| formula | symmetry | method | result |
|---|---|---|---|
| SrRh2As2 | P2_1/c | PBEsol | ħω_p 2.4 eV; rms Fermi velocity √⟨v_F²⟩ 0.37 ×10⁶ m/s; electron–phonon coupling-weighted log-average phonon energy ħω_log 13 meV; λ-weighted rms phonon frequency √⟨ω²⟩ 16 meV; EPC constant λ × second moment of the phonon energy ⟨ω²⟩ 84 meV²; energy below which phonons contribute 50% of the EPC constant λ 13 meV |
| La2CuSb4 | P-4m2 | r²SCAN | plasma frequency along the a axis 5.6 eV; Drude plasma energy ħω_p in the c direction 1.3 eV |
| NdZn3 | Pnma | r²SCAN | ħω_p 3.3 eV; rms Fermi velocity √⟨v_F²⟩ 0.38 ×10⁶ m/s; electron–phonon coupling-weighted log-average phonon energy ħω_log 10 meV; λ-weighted rms phonon frequency √⟨ω²⟩ 12 meV; EPC constant λ × second moment of the phonon energy ⟨ω²⟩ 98 meV²; energy below which phonons contribute 50% of the EPC constant λ 9.9 meV |
| Sc3Sb2Te | P6_3/mmc | PBEsol+SOC | ħω_p 2.8 eV; rms Fermi velocity √⟨v_F²⟩ 0.46 ×10⁶ m/s; electronic density of states N(EF) for both spin directions 0.35 per eV per atom; dimensionless electron–phonon coupling (EPC) strength λ 0.15; electron-phonon coupling parameter for transport 0.19; phonon energy at 50% of the integrated transport EPC strength λtr 23 meV |
| L12 VIr3 | - | PBEsol+SOC | ħω_p 5.2 eV; rms Fermi velocity √⟨v_F²⟩ 0.53 ×10⁶ m/s; electron–phonon coupling-weighted log-average phonon energy ħω_log 19 meV; λ-weighted rms phonon frequency √⟨ω²⟩ 21 meV; EPC constant λ × second moment of the phonon energy ⟨ω²⟩ 120 meV²; energy below which phonons contribute 50% of the EPC constant λ 20 meV |
| Zr5Al3C | P63/mcm | r²SCAN | plasma frequency along the a axis 2.0 eV; Drude plasma energy ħω_p in the c direction 5.3 eV |
| TbIr3B2 | P6/mmm | r²SCAN | ħω_p 4.4 eV; rms Fermi velocity √⟨v_F²⟩ 0.58 ×10⁶ m/s; electron–phonon coupling-weighted log-average phonon energy ħω_log 9.8 meV; λ-weighted rms phonon frequency √⟨ω²⟩ 21 meV; EPC constant λ × second moment of the phonon energy ⟨ω²⟩ 410 meV²; energy below which phonons contribute 50% of the EPC constant λ 7.6 meV |
| Ta4C3 | R3m | PBEsol+SOC | ħω_p 2.0 eV; rms Fermi velocity √⟨v_F²⟩ 0.30 ×10⁶ m/s; electronic density of states N(EF) for both spin directions 0.21 per eV per atom; dimensionless electron–phonon coupling (EPC) strength λ 0.24; electron-phonon coupling parameter for transport 0.24; phonon energy at 50% of the integrated transport EPC strength λtr 19 meV |
| Y2Rh2CuSi3 | Amm2 | r²SCAN | plasma frequency along the a axis 4.0 eV; plasma frequency along the b axis 3.3 eV; Drude plasma energy ħω_p in the c direction 4.3 eV |
| Pt5ZnP | P4/mmm | r²SCAN | ħω_p 4.4 eV; rms Fermi velocity √⟨v_F²⟩ 0.52 ×10⁶ m/s; electronic density of states N(EF) for both spin directions 0.41 per eV per atom; dimensionless electron–phonon coupling (EPC) strength λ 0.32; electron-phonon coupling parameter for transport 0.33; phonon energy at 50% of the integrated transport EPC strength λtr 10 meV |
| Mg6Al7 | R-3m | r²SCAN | plasma frequency along the a axis 7.1 eV; Drude plasma energy ħω_p in the c direction 5.3 eV |
| PtAuAl4 | P4/mmm | PBEsol+SOC | plasma frequency along the a axis 7.2 eV; Drude plasma energy ħω_p in the c direction 6.8 eV |